DFT results

compound	symmetry	theory	result
RbKRhCl₆	P312, No. 149	r2SCAN+rVV10	computed least direct gap 0.27 eV
Ca3BiBr3	Pm-3m	r2SCAN+rVV10 shifted to the HSE06 gap	direct absorption at 589 nm 0.00 per μm; efficiency of an ideal solar cell 0.5 μm thick by direct absorption 14.2 %